Simulation summary

AcI2F (space group R3m) was studied in r²SCAN+rVV10, where its valence-band hole effective mass within the ab plane equals 1.7 m_e and its mh* (∥ c) equals 1.9 m_e.
orthorhombic Sr-Ca-Zn-Bi compound SrCaZnBi2 (space group Cmc21) was studied in r²SCAN+rVV10, where its mh* (∥ c) equals 0.12 m_e, its effective hole mass parallel to b equals 0.45 m_e and its m*h,a equals 0.64 m_e.
Within r²SCAN+rVV10, K4SiS4 (space group P42/nmc) is found to have a valence-band hole effective mass within the ab plane of 5.3 m_e and a mh* (∥ c) of 15 m_e.
Within r²SCAN+rVV10, monoclinic P2Se (space group P21/m) is found to have a hole eff. mass (19° from ab-plane normal) of 0.23 m_e, an effective hole mass parallel to b of 0.49 m_e and a valence-band hole effective mass at an angle of 19° to a of 0.77 m_e.
Within r2SCAN meta-GGA, rhombohedral Na3In3RuO8 (sodium indium ruthenium oxide) (space group R-3m) is found to have a valence-band hole effective mass within the ab plane of 3.2 m_e and a mh* (∥ c) of 12 m_e.
Li8PuO6 (space group R-3) was studied in r2SCAN meta-GGA, where its valence-band hole effective mass within the ab plane equals 42 m_e and its mh* (∥ c) equals 14 m_e.
Within r²SCAN+rVV10, RbInBr2 (space group P4/mmm) is found to have a valence-band hole effective mass within the ab plane of 0.34 m_e and a mh* (∥ c) of 0.33 m_e.
Within r²SCAN+rVV10, triclinic C9H14N3O10S3Sm (space group P-1) is found to have a hole eff. mass (20° from [110]) of 3.5 m_e and a valence-band hole effective mass at an angle of 20° to a of 18 m_e.
trigonal CsBiSnI6 (cesium bismuth tin iodide) (space group P312) was studied in r²SCAN+rVV10, where its valence-band hole effective mass within the ab plane equals 4.7 m_e and its mh* (∥ c) equals 4.1 m_e.
Within r2SCAN meta-GGA, triclinic Zr6Li6HCl18 (space group P1) is found to have a m*h,a of 18 m_e.
tetragonal Cu9In11Se20 (copper indium selenide) (space group I-4) was studied in r²SCAN+rVV10, where its valence-band hole effective mass within the ab plane equals 2.0 m_e and its mh* (∥ c) equals 2.7 m_e.
tetragonal MgGa2Te4 (magnesium gallium telluride) (space group I-4) was studied in r²SCAN+rVV10, where its valence-band hole effective mass within the ab plane equals 0.83 m_e and its mh* (∥ c) equals 0.80 m_e.